DFT results

compound	symmetry	functional	result
cubic ZnCd3S4	P-43m	r2SCAN+D4	unit cell volume 188.2 Å³; number of formula units Z 1
trigonal Hg3SSeTe	P3m1	LDA	cell volume 171.1 Å³; number of atoms in the cell 6; volume per atom 28.52 Å³
tetragonal Cu4ZrS4	I-42m	HSE06	volume of the unit cell 340.3 Å³; number of formula units Z 2
trigonal Ti2VC3	P-3m1	PBEsol	unit-cell volume (Z = 1) 56.80 Å³
orthorhombic NiHf8Te6	Pmmn	r2SCAN	unit cell volume (Z = 2) 747.3 Å³
SrAgAsO4	Pnma	HSE06	cell volume V (28 atoms) 429.0 Å³
tetragonal LaTeCl	P4/nmm	PET-OMat-S (machine-learned potential)	unit cell volume 172.8 Å³; number of formula units Z 2
triclinic CdHg3Mg2O6	P1	MACE-MPA-0 (machine-learned potential)	unit cell volume (Z = 1) 190.8 Å³